SnV₃C (Cmcm) | DFT (r2SCAN) | formation energy relative to the convex hull 59 meV per atom | cohesive energy Ec 5.31 eV per atom | DOS at EF 0.39 per eV per atom | bare Sommerfeld coefficient 4.55 mJ/(mol K²) | ρ 6.86 g/cm3 | formation enthalpy with spin-orbit coupling -0.336 eV per atom
melt-quenched amorphous germanium-tellurium-selenium (47 at.% Ge, 22 at.% Te and 31 at.% Se) | r2SCAN+rVV10 (remark: a learned potential made the glass) | S_vib(300 K) 5.11 k_B per atom | energy of zero-point motion 24.0 meV per atom
Cu₆Sn₅:In (5 In_Sn per 10 Sn sites) | DFT (r2SCAN) | volumetric change from elements to compound -5.89 % | formation energy relative to the pure elements -0.0632 eV/atom | energy relative to competing phases -0.023 eV/atom
Sr2Cu2ZnO2S2 (I4/mmm) | DFT (r2SCAN) | isochoric heat capacity CV at T = 50 K 65.7 J/(mol K) | isochoric heat capacity CV at T = 100 K 131.4 J/(mol K) | isochoric heat capacity CV at T = 200 K 185.4 J/(mol K) | isochoric heat capacity CV at T = 298 K 204.3 J/(mol K) | isochoric heat capacity CV at T = 600 K 218.7 J/(mol K) | isochoric heat capacity CV at T = 1000 K 222.3 J/(mol K)